Calculated properties

[r²SCAN] Sc6Ge2AsSe3 [C2/m]: field gradient Vzz (Ge) = -0.38 ×10²¹ V/m², field gradient's asymmetry (Ge) = 0.36, quadrupole coupling size (Ge) = 1.80 MHz, highest NQR line (Ge) = 0.297 MHz, field gradient Vzz (As) = -0.46 ×10²¹ V/m², field gradient's asymmetry (As) = 1